Computed values

titanium aluminum nitride Ti2AlN (P63/mmc) | LDA | volume of the conventional unit cell: 100.9 Å³ | number of atoms in the cell: 8 | volume per atom: 12.62 Å³
Ni3Pd5Ag (I4mm) | PBEsol | volume of the conventional unit cell: 242.6 Å³ | number of atoms in the cell: 18
zirconium ruthenium fluoride ZrRuF8 (P-1) | r²SCAN+rVV10 | volume of the conventional unit cell (Z = 8): 1035 Å³
intermetallic WRh3 (P63/mmc) | HSE06 | volume of the conventional unit cell: 110.6 Å³ | number of atoms in the cell: 8 | volume per atom: 13.82 Å³
lanthanum nickel phosphide La3Ni4P4 (Immm) | r2SCAN | volume of the conventional unit cell: 380.8 Å³ | number of formula units Z: 2
Ge1 S1 Se1 (Cc) | LAK | volume of the conventional unit cell: 324.9 Å³ | number of formula units Z: 4
intermetallic DyFe6Au2Ga4 (Immm) | PBE | volume of the conventional unit cell (26 atoms): 386.6 Å³ | volume per atom: 14.87 Å³
intermetallic Ti2MoCd (P4/mmm) | r²SCAN+rVV10 | volume of the conventional unit cell (Z = 1): 68.16 Å³ | volume per atom: 17.04 Å³
K2CaMgAs2 (P-4m2) | rVV10 | volume of the conventional unit cell: 178.7 Å³ | number of atoms in the cell: 6
sodium strontium samarium oxide NaSrSmO3 (Imm2) | r2SCAN | volume of the conventional unit cell: 186.2 Å³ | number of atoms in the cell: 12
BaCaSb (I4/mmm) | PET-OMat-S (machine-learned potential) | volume of the conventional unit cell: 459.4 Å³ | number of atoms in the cell: 12
intermetallic Hf2NbIr9 (P-3m1) | AM05 | volume of the conventional unit cell: 178.0 Å³ | number of formula units Z: 1 | volume per atom: 14.84 Å³
NiAs-type SnCu (P63/mmc) | LDA | volume of the conventional unit cell: 71.66 Å³ | number of atoms in the cell: 4
Ge1 Pb4 Te5 (R-3m) | PET-OMAD-S (machine-learned potential) | volume of the conventional unit cell (hexagonal axes, 30 atoms): 954.6 Å³
barium hafnium titanium oxide Ba3HfTi2O9 (P-3m1) | LDA+U | volume of the conventional unit cell: 192.3 Å³ | number of formula units Z: 1 | volume per atom: 12.82 Å³
As1 Cs4 P2 Sb3 (Cm) | PBE | volume of the conventional unit cell: 924.7 Å³ | number of atoms in the cell: 20 | volume per atom: 46.24 Å³